FeIr4 (space group I4/m) was studied in DFT-r2SCAN, where its elastic stiffness constant C16 equals -43.9 GPa.
Li2 O6 Os1 Sc1 (space group P21/c) was studied in DFT-r2SCAN, where its Os-projected spin moment magnitude from a calculation with spin-orbit coupling equals 0.35 μ_B and its total spin magnetic moment with spin-orbit coupling equals 0.76 μB per formula unit.
Ge1 I2 La2 (space group R-3m) was studied in r2SCAN+rVV10, where its energy above the convex hull equals 0.0 meV atom⁻¹, its atomization energy per atom equals 4.58 eV per atom, its theoretical density equals 5.35 g/cc and its formation energy per atom including spin-orbit coupling equals -1.483 eV per atom.
Mg1 Se3 Te2 Zn4 (space group R3m) was studied in DFT-r2SCAN, where its theoretical density equals 4.992 g/cc, its mean distance to the closest neighbouring atom equals 2.516 Å, its lattice parameter a equals 4.169 Å, its c-axis length equals 51.58 Å and its average distance from the Mg site to its 4 nearest neighbors equals 2.716 Å.